compound & symmetry & method & result \\
\hline
trigonal SrSc₂S₃ & P3̄m1, no. 164 & r2SCAN & energy above the ground-state hull 67 meV per atom; crystal binding energy relative to isolated atoms 5.29 eV atom⁻¹; density of states at the Fermi energy 0.37 per eV per atom; unenhanced Sommerfeld coefficient γ 5.28 mJ/(mol K²); ρ_calc 3.72 g cm⁻³ \\
cubic MnCo₄In & F4̄3m, no. 216 & r2SCAN & energy above the ground-state hull 77 meV per atom; crystal binding energy relative to isolated atoms 4.09 eV atom⁻¹; density of states at the Fermi energy 0.88 per eV per atom; unenhanced Sommerfeld coefficient γ 12.42 mJ/(mol K²); ρ_calc 8.64 g cm⁻³ \\
tetragonal Pt₆AuIn & P4/mmm, no. 123 & r2SCAN & energy above the ground-state hull 36 meV per atom; crystal binding energy relative to isolated atoms 5.17 eV atom⁻¹; density of states at the Fermi energy 0.94 per eV per atom; unenhanced Sommerfeld coefficient γ 17.68 mJ/(mol K²); ρ_calc 19.25 g cm⁻³; ΔH_f (incl. SOC) -0.164 eV atom⁻¹ \\
monoclinic Au₂InSn & Pm, no. 6 & r2SCAN & energy above the ground-state hull 29 meV per atom; crystal binding energy relative to isolated atoms 3.31 eV atom⁻¹; density of states at the Fermi energy 0.33 per eV per atom; unenhanced Sommerfeld coefficient γ 3.16 mJ/(mol K²); ρ_calc 11.98 g cm⁻³; ΔH_f (incl. SOC) -0.188 eV atom⁻¹ \\
Sc3CoRu2Ga3 & P-62m & r2SCAN & energy above the ground-state hull 84 meV per atom; crystal binding energy relative to isolated atoms 4.75 eV atom⁻¹; density of states at the Fermi energy 0.63 per eV per atom; unenhanced Sommerfeld coefficient γ 13.32 mJ/(mol K²); ρ_calc 6.95 g cm⁻³ \\
C15 TiFe2 & Fd-3m & r2SCAN & energy above the ground-state hull 0.0 meV per atom; crystal binding energy relative to isolated atoms 4.89 eV atom⁻¹; density of states at the Fermi energy 0.70 per eV per atom; unenhanced Sommerfeld coefficient γ 4.98 mJ/(mol K²); ρ_calc 6.66 g cm⁻³ \\
monoclinic FePd₄In & C2/m, no. 12 & r2SCAN & energy above the ground-state hull 75 meV per atom; crystal binding energy relative to isolated atoms 4.21 eV atom⁻¹; density of states at the Fermi energy 0.53 per eV per atom; unenhanced Sommerfeld coefficient γ 7.56 mJ/(mol K²); ρ_calc 10.76 g cm⁻³ \\
cubic YTiCo₄ & F4̄3m, no. 216 & r2SCAN & energy above the ground-state hull 132 meV per atom; crystal binding energy relative to isolated atoms 4.71 eV atom⁻¹; density of states at the Fermi energy 0.72 per eV per atom; unenhanced Sommerfeld coefficient γ 10.20 mJ/(mol K²); ρ_calc 7.37 g cm⁻³ \\
rhombohedral ordered Ba₀.₇₅Sr₀.₂₅Al₂ & R3m, no. 160 & r2SCAN & energy above the ground-state hull 55 meV per atom; crystal binding energy relative to isolated atoms 3.30 eV atom⁻¹; density of states at the Fermi energy 0.49 per eV per atom; unenhanced Sommerfeld coefficient γ 3.48 mJ/(mol K²); ρ_calc 3.94 g cm⁻³ \\
rhombohedral Rh₂AuSi₄ & R3̄m, no. 166 & r2SCAN & energy above the ground-state hull 112 meV per atom; crystal binding energy relative to isolated atoms 5.10 eV atom⁻¹; density of states at the Fermi energy 0.32 per eV per atom; unenhanced Sommerfeld coefficient γ 5.25 mJ/(mol K²); ρ_calc 7.80 g cm⁻³; ΔH_f (incl. SOC) -0.390 eV atom⁻¹ \\
V2Mn2Ga & I4mm & r2SCAN & energy above the ground-state hull 30 meV per atom; crystal binding energy relative to isolated atoms 3.99 eV atom⁻¹; density of states at the Fermi energy 0.29 per eV per atom; unenhanced Sommerfeld coefficient γ 3.45 mJ/(mol K²); ρ_calc 6.65 g cm⁻³ \\
LaMg2Pt2 & I4/mmm & r2SCAN & energy above the ground-state hull 0.0 meV per atom; crystal binding energy relative to isolated atoms 4.72 eV atom⁻¹; density of states at the Fermi energy 0.41 per eV per atom; unenhanced Sommerfeld coefficient γ 4.80 mJ/(mol K²); ρ_calc 9.09 g cm⁻³; ΔH_f (incl. SOC) -0.944 eV atom⁻¹ \\
Li2CdSb & Fm-3m & r2SCAN & energy above the ground-state hull 112 meV per atom; crystal binding energy relative to isolated atoms 2.13 eV atom⁻¹; density of states at the Fermi energy 0.24 per eV per atom; unenhanced Sommerfeld coefficient γ 2.20 mJ/(mol K²); ρ_calc 5.32 g cm⁻³; ΔH_f (incl. SOC) -0.440 eV atom⁻¹ \\
hexagonal TiNiIr & P6₃/mmc, no. 194 & r2SCAN & energy above the ground-state hull 0.0 meV per atom; crystal binding energy relative to isolated atoms 6.21 eV atom⁻¹; density of states at the Fermi energy 0.60 per eV per atom; unenhanced Sommerfeld coefficient γ 4.23 mJ/(mol K²); ρ_calc 12.56 g cm⁻³; ΔH_f (incl. SOC) -0.716 eV atom⁻¹ \\
tetragonal CaLa₄Al₅ & P4/mmm, no. 123 & r2SCAN & energy above the ground-state hull 112 meV per atom; crystal binding energy relative to isolated atoms 3.91 eV atom⁻¹; density of states at the Fermi energy 0.56 per eV per atom; unenhanced Sommerfeld coefficient γ 13.1 mJ/(mol K²); ρ_calc 4.45 g cm⁻³ \\
monoclinic Ca₂InBi₆ & C2/m, no. 12 & r2SCAN+rVV10 & energy above the ground-state hull 121 meV per atom; crystal binding energy relative to isolated atoms 2.82 eV atom⁻¹; density of states at the Fermi energy 0.43 per eV per atom; unenhanced Sommerfeld coefficient γ 9.09 mJ/(mol K²); ρ_calc 8.65 g cm⁻³; ΔH_f (incl. SOC) -0.346 eV atom⁻¹ \\
rhombohedral Ti₃V₃Sb₂ & R32, no. 155 & r2SCAN & energy above the ground-state hull 53 meV per atom; crystal binding energy relative to isolated atoms 4.47 eV atom⁻¹; density of states at the Fermi energy 1.08 per eV per atom; unenhanced Sommerfeld coefficient γ 20.32 mJ/(mol K²); ρ_calc 6.84 g cm⁻³; ΔH_f (incl. SOC) -0.325 eV atom⁻¹ \\
tetragonal HfNiBC & P4/nmm, no. 129 & r2SCAN & energy above the ground-state hull 32 meV per atom; crystal binding energy relative to isolated atoms 6.89 eV atom⁻¹; density of states at the Fermi energy 0.49 per eV per atom; unenhanced Sommerfeld coefficient γ 4.64 mJ/(mol K²); ρ_calc 10.37 g cm⁻³; ΔH_f (incl. SOC) -0.681 eV atom⁻¹ \\
Fe14CoGe & Cmmm & r2SCAN & energy above the ground-state hull 14 meV per atom; crystal binding energy relative to isolated atoms 4.67 eV atom⁻¹; density of states at the Fermi energy 0.49 per eV per atom; unenhanced Sommerfeld coefficient γ 18.4 mJ/(mol K²); ρ_calc 8.04 g cm⁻³ \\
tetragonal La₂CuAuAl₆ & P4mm, no. 99 & r2SCAN & energy above the ground-state hull 2 meV per atom; crystal binding energy relative to isolated atoms 4.29 eV atom⁻¹; density of states at the Fermi energy 0.25 per eV per atom; unenhanced Sommerfeld coefficient γ 5.8 mJ/(mol K²); ρ_calc 5.75 g cm⁻³; ΔH_f (incl. SOC) -0.627 eV atom⁻¹ \\
monoclinic CuInSn & P2₁/m, no. 11 & r2SCAN & energy above the ground-state hull 73 meV per atom; crystal binding energy relative to isolated atoms 3.15 eV atom⁻¹; density of states at the Fermi energy 0.28 per eV per atom; unenhanced Sommerfeld coefficient γ 2.01 mJ/(mol K²); ρ_calc 7.61 g cm⁻³; ΔH_f (incl. SOC) 0.034 eV atom⁻¹ \\
La2NiAu & Pmc21 & r2SCAN & energy above the ground-state hull 33 meV per atom; crystal binding energy relative to isolated atoms 4.54 eV atom⁻¹; density of states at the Fermi energy 0.93 per eV per atom; unenhanced Sommerfeld coefficient γ 8.80 mJ/(mol K²); ρ_calc 8.74 g cm⁻³; ΔH_f (incl. SOC) -0.571 eV atom⁻¹ \\
tetragonal Sc₂TiInN & P4/mmm, no. 123 & r2SCAN & energy above the ground-state hull 29 meV per atom; crystal binding energy relative to isolated atoms 5.14 eV atom⁻¹; density of states at the Fermi energy 0.42 per eV per atom; unenhanced Sommerfeld coefficient γ 4.90 mJ/(mol K²); ρ_calc 5.30 g cm⁻³ \\
trigonal Sr₃Pd₄Sn₂As₂ & P3̄m1, no. 164 & r2SCAN & energy above the ground-state hull 95 meV per atom; crystal binding energy relative to isolated atoms 3.93 eV atom⁻¹; density of states at the Fermi energy 0.26 per eV per atom; unenhanced Sommerfeld coefficient γ 6.8 mJ/(mol K²); ρ_calc 6.65 g cm⁻³; ΔH_f (incl. SOC) -0.831 eV atom⁻¹ \\